Computed values

At the PBEsol level, InGa3P2Sb2 (R3m, #160) shows a unit cell volume (hexagonal axes, 24 atoms) of 612.5 Å³.